Q: What does r2SCAN+SOC give for holes in Cs2ZrCl6 [Fm-3m]?
A: The maximum power factor per unit relaxation time (PF/τ) at room temperature is 25 ×10¹⁰ W/(m K² s), the maximum power factor per unit relaxation time (PF/τ) at 600 K is 38 ×10¹⁰ W/(m K² s) and the maximum power factor per unit relaxation time (PF/τ) at 900 K is 43 ×10¹⁰ W/(m K² s).

Task: estimate the r2SCAN result for TbZr2Ru3 [P4/mmm, No. 123].
Answer: ΔH_f -0.6 eV atom⁻¹